## Rb₃Ga₂As₂ (Immm)
r2SCAN results
E_f: -0.52 eV/atom